Calculated properties

Within PBEsol, Y2Pt4CdGa (P-3m1) is found to have a cell volume V (Z = 1) of 151.5 Å³.
InGa₅AsP₂Sb₃ (Cm, #8) was studied in PBE, where its unit-cell volume equals 640.1 Å³ and its number of atoms in the cell equals 24.
Within r2SCAN, In₂O₂(CO₃) (Cm, #8) is found to have a conventional cell volume (16 atoms) of 197.9 Å³.
Within MACE-MPA-0 (machine-learned potential), 4H-silver is found to have a unit cell volume of 72.10 Å³ and a number of atoms in the cell of 4.
Within PBE, TiHfCN (P4/mmm, #123) is found to have a cell volume (4 atoms) of 44.22 Å³.
hexagonal Gd2O3 (P-3m1) was studied in PBE, where its volume of the unit cell equals 72.34 Å³ and its number of formula units Z equals 1.
CaCu2Al2 (P4/nmm) was studied in PBEsol, where its cell volume equals 176.1 Å³, its number of atoms in the cell equals 10 and its volume per atom equals 17.61 Å³.
Within r2SCAN, D022-TiGa₃ is found to have a conventional cell volume (8 atoms) of 123.5 Å³ and a volume per atom of 15.44 Å³.
Within HISS, SnSi₅C₆ (Pmm2, #25) is found to have a cell volume V of 131.0 Å³, a number of formula units Z of 1 and a volume per atom of 10.92 Å³.
Within r2SCAN, BaCa₂Mg₆Sb₆ (P3̄1m, #162) is found to have a conventional cell volume of 449.8 Å³ and a number of atoms in the cell of 15.
Within PET-OMat-S (machine-learned potential), Sr₄Ca₂SnGeS₈ (C2/m, #12) is found to have a volume of the conventional unit cell of 818.6 Å³ and a number of formula units Z of 2.
Within r2SCAN+D3(BJ), C₆H₉N₃Te₂ (P2₁, #4) is found to have a unit cell volume (40 atoms) of 506.7 Å³.